{"formula": "Zr2CrAg", "sg": "P4/mmm", "xc": "AM05", "density of states within about 0.2 eV of the Fermi energy [states/eV per atom]": 1.056, "Fermi-surface average of vF [10⁵ m/s]": 2.960}